Calculated properties

According to r2SCAN+U, Ni₆O₇ [P1̄, no. 2] has a root-mean-square displacement of nickel atoms along a at 298 K of 0.060 Å, an rms vibrational amplitude of Ni in the b direction at 298 K of 0.059 Å, a 298 K rms displacement ⟨u_c²⟩^(1/2) of nickel atoms of 0.063 Å, a root-mean-square displacement of oxygen atoms along a at 298 K of 0.069 Å, an rms vibrational amplitude of O in the b direction at 298 K of 0.068 Å and a 298 K rms displacement ⟨u_c²⟩^(1/2) of oxygen atoms of 0.072 Å. At the r²SCAN level, BaO₅Sm₂Zn [Pnma, no. 62] shows a root-mean-square displacement of barium atoms along a at 298 K of 0.093 Å, an rms vibrational amplitude of Ba in the b direction at 298 K of 0.092 Å, a 298 K rms displacement ⟨u_c²⟩^(1/2) of barium atoms of 0.100 Å, a root-mean-square displacement of samarium atoms along a at 298 K of 0.062 Å, an rms vibrational amplitude of Sm in the b direction at 298 K of 0.065 Å and a 298 K rms displacement ⟨u_c²⟩^(1/2) of samarium atoms of 0.064 Å. At the r²SCAN level, AsCrFeO₃Sr₂ [P4/nmm, no. 129] shows a 298 K rms displacement ⟨u_c²⟩^(1/2) of strontium atoms of 0.074 Å, an rms thermal displacement of Sr atoms normal to the c axis at 298 K of 0.079 Å, a 298 K rms displacement ⟨u_c²⟩^(1/2) of iron atoms of 0.086 Å, an rms thermal displacement of Fe atoms normal to the c axis at 298 K of 0.079 Å, a 298 K rms displacement ⟨u_c²⟩^(1/2) of chromium atoms of 0.072 Å and an rms thermal displacement of Cr atoms normal to the c axis at 298 K of 0.057 Å. According to r2SCAN+U, Y2NiCoO6 [P21/c] has a root-mean-square displacement of cobalt atoms along a at 298 K of 0.054 Å, an rms vibrational amplitude of Co in the b direction at 298 K of 0.054 Å, a 298 K rms displacement ⟨u_c²⟩^(1/2) of cobalt atoms of 0.053 Å, a root-mean-square displacement of oxygen atoms along a at 298 K of 0.074 Å, an rms vibrational amplitude of O in the b direction at 298 K of 0.073 Å and a 298 K rms displacement ⟨u_c²⟩^(1/2) of oxygen atoms of 0.073 Å.